First-principles data

At the hybrid DFT (HSE06) level, a nitrogen monovacancy in Mg2InPN4 (Pmn2_1, #31) (Wyckoff position 4b at (0.21, 0.82, 0.1)) shows a (2+/3+) charge transition level above the VBM of 0.51 eV, a (2+/3+) charge transition level below the CBM of 2.71 eV, a (+/2+) charge transition level above the VBM of 0.52 eV, a (+/2+) charge transition level below the CBM of 2.69 eV, a (0/+) charge transition level above the VBM of 2.38 eV and a (0/+) charge transition level below the CBM of 0.83 eV.
At the hybrid DFT (HSE06) level, interstitial hydrogen in rutile tin dioxide (P4_2/mnm, #136) shows a (0/+) charge transition level above the VBM of 2.82 eV and a (0/+) charge transition level below the CBM of 0.03 eV.
According to r2SCAN with HSE06 band edges, chlorine on the oxygen site in lithium ditungstate (Li2W2O7) (P-1, #2) (Wyckoff site 2i, x = 0.08, y = 0.71, z = 0.87) (remark: further charges may be stable) has a (0/+) charge transition level above the VBM of 3.60 eV and a (0/+) charge transition level below the CBM of 1.51 eV.
At the r2SCAN with HSE06 band edges level, boron on the zirconium site in monoclinic zirconia (P2_1/c, #14) shows a (−/0) charge transition level above the VBM of 1.04 eV and a (−/0) charge transition level below the CBM of 4.16 eV.
At the hybrid DFT (HSE06) level, P on C's site next to S on C's site in 4H-SiC (P63mc) shows a (2+/3+) charge transition level above the VBM of 2.16 eV, a (2+/3+) charge transition level below the CBM of 0.98 eV, a (+/2+) charge transition level above the VBM of 2.39 eV, a (+/2+) charge transition level below the CBM of 0.75 eV, a (0/+) charge transition level above the VBM of 3.06 eV and a (0/+) charge transition level below the CBM of 0.08 eV.
According to hybrid DFT (HSE06), a sulfur antisite on the indium site in InGaS3 (Cmc2_1, #36) has a (0/+) charge transition level above the VBM of 0.73 eV, a (0/+) charge transition level below the CBM of 2.04 eV, a (−/0) charge transition level above the VBM of 1.24 eV and a (−/0) charge transition level below the CBM of 1.53 eV.
At the DD-RSH-CAM level, interstitial selenium in ordered BaSe0.25S0.75 (Cmmm, #65) (remark: further charges may be stable) shows a (0/2+) charge transition level above the VBM of 1.07 eV, a (0/2+) charge transition level below the CBM of 2.65 eV, a (2−/0) charge transition level above the VBM of 3.35 eV and a (2−/0) charge transition level below the CBM of 0.36 eV.
According to hybrid DFT (HSE06), cobalt on the tantalum site in TaVO5 (P2_1/c, #14) (at (0.06, 0.25, 0.36) on a 4e lattice site) has a (2−/3+) charge transition level above the VBM of 1.12 eV, a (2−/3+) charge transition level below the CBM of 2.48 eV, a (3−/2−) charge transition level above the VBM of 2.25 eV and a (3−/2−) charge transition level below the CBM of 1.36 eV.